DFT results

| Formula | Space group | Functional | Minimum optical phonon frequency ω_min at the Γ point (imaginary modes negative) [cm-1] |
|---|---|---|---|
| tetragonal AcOPZn | P4/nmm, #129 | SevenNet-l3i5 (machine-learned potential) | 71.64 |